DFT-r2SCAN gives Li2In2S3Se (No. 5) a mean distance from In to its 4 nearest neighbours of 2.506 Å.